Crystal & Space group & Functional & Remark & Result \\
\hline
R3m NiS(02-21) on Cmce KO(010) & - & r2SCAN+rVV10 & this method failed a lab check: work of separation & work of separation per unit area 0.59 J m-2 \\
LiPaPN & P4/nmm & r2SCAN meta-GGA & - & EFG tensor eigenvalue Vzz for Li -0.06 ×10²¹ V/m²; Li quadrupolar asymmetry parameter ηQ 0.00; unsigned quadrupole coupling constant (QCC) of Li 0.058 MHz; highest-frequency Li NQR line 0.029 MHz; EFG tensor eigenvalue Vzz for P 0.069 ×10²¹ V/m²; P quadrupolar asymmetry parameter ηQ 0.00 \\
Ta7Cr6 & R-3m & r2SCAN meta-GGA & - & magnetic moment per atom 0.02 μB per atom \\
Y5W2C7 & Cmmm & r2SCAN meta-GGA & - & N(EF) 0.17 per eV per atom \\